First-principles data

CaLaTi₂O₆ (space group Fm3̄m)
functional: DFT (PBE)
volume of the conventional unit cell (40 atoms): 481.9 Å³

AlB2-type ZrB₂
functional: PET-OMAD-S (machine-learned potential)
volume of the conventional unit cell: 30.23 Å³
number of atoms in the cell: 3
volume per atom: 10.08 Å³